Calculated properties

Crystal; Symmetry; System; Functional; Computed band gap in the presence of spin-orbit coupling [eV]
LiAgS; F-43m; temperature: 300, carriers: holes, doping: 19; r2SCAN's bands with HSE06's correction to the gap (with spin-orbit coupling); 1.49
ZnBe4Se5; Imm2; temperature: 300, bands: hse06, carriers: holes, doping: 19; derived from HSE06 and from r2SCAN's bands fitted to HSE06's (with spin-orbit coupling); 3.25
RbKSn2O3; R-3m; temperature: 300, carriers: holes, doping: 19; r2SCAN's bands with HSE06's correction to the gap (with spin-orbit coupling); 1.63